First-principles data

| crystal | symmetry | system | theory | remark | result |
|---|---|---|---|---|---|
| ScHfFeCu | P4mm | - | r2SCAN | - | absorption of a small sphere in water (400 to 700 nm) 17 μm²/μm³; absorption of a small sphere in water (700 to 1350 nm) 7.8 μm²/μm³ |
| α-Al2O3 | R-3c | C on Al's site next to Y on Al's site | r2SCAN | - | transition level above valence band (+2/+1) 0.22 eV; transition level above valence band (+1/0) 3.77 eV; transition level above valence band (0/-1) 4.12 eV |
| Cs2LiNbS4 | P-1 | - | r²SCAN and r²SCAN+rVV10 | - | electronic permittivity 3.80; ionic permittivity 3.28; refractive index 1.95; birefringence 0.044; reflectance below the gap 0.103; electronic polarisability 28.0 Å³ per formula unit |
| PuBr2Cl2 | Cmmm | - | r²SCAN+rVV10 | - | electron mass (along c) 2.5 m_e; electron mass (along b) 4.9 m_e; electron mass (along a) 8.8 m_e |
| Co3Si | P63/mmc | Sn_Si, sublattice concentration 1/6 | PBEsol | - | density of states within about 0.4 eV of the Fermi level 1.379 states/eV per atom; spin polarisation near the Fermi level -40.70 %; net spin moment of the cell 16.29 μB; largest spin moment on one atom 1.071 μB |
| ThAl4Si2 | Cmmm | - | r2SCAN | - | ratio of the second-greatest to the greatest of the three principal plasma energies 0.88; share of sunlight that a flat surface absorbs 22 %; transmittance of daylight through a film 10 nm thick 12 %; plasmonic quality −ε1/ε2 at 633 nm 0.73; reflectance at 633 nm 74 %; contrast of the reflectance between polarisations at 633 nm 10 points |
| Fe3TiO6 | P1 | - | HSE06 | - | sizes of the largest moments within atomic spheres (Fe) 3.95 μB |
| Ba2Pt4Ga3Bi | P-4m2 | - | r2SCAN | - | mean Bader charge (Ba) 1.32 e; mean Bader charge (Pt) -1.09 e; mean Bader charge (Ga) 0.48 e; mean Bader charge (Bi) 0.31 e |
| Mg2TeS | I-42d | (101) surface, ending in half a plane of Mg over Te, from the bulk band edges | r²SCAN+rVV10 | - | surface electron affinity 3.04 eV |
| Y2Ru3Sn5 | Ibam | - | r2SCAN | - | calculated band gap 0.00 eV |
| PdPTe | Pbcn | - | HSE06 | - | calculated least direct gap 0.91 eV; calculated band gap with spin-orbit coupling 0.92 eV; calculated least direct gap with spin-orbit coupling 0.93 eV |
| Mo4InGaC2 | P-6m2 | - | r2SCAN | - | unscreened plasma energy of free electrons 4.65 eV; least unscreened plasma energy over polarisations 1.81 eV; lowest plasmon 19.37 eV; sunlight absorbed by an opaque piece 44 %; daylight through a 10 nm film 30 %; width of hyperbolic range 0.00 eV |
| MoNi3Al2 | P4/mmm | - | PET-OMat-S (machine-learned potential) | without LO-TO splitting | highest zone-center phonon frequency 314 cm⁻¹ |
| LaPtGe | Imm2 | - | r2SCAN | - | resistivity times mean free path along worst axis 37.0 ×10⁻¹⁶ Ω m² |
| K4NbO4 | P-421c | wavelength: 633, thickness: 10 | r2SCAN | - | contrast of the reflectance between polarisations at 633 nm 8 points; mean absorption of a small sphere in water from 400 to 700 nm 5.9 μm² per μm³; mean absorption of a small sphere in water from 700 to 1350 nm 17.1 μm² per μm³; mean ε2 of the transitions between bands from 800 to 2500 nm 1.8 |
| Ga2Al4As5P | P3m1 | - | r2SCAN | - | volume 22.4 Å³ per atom |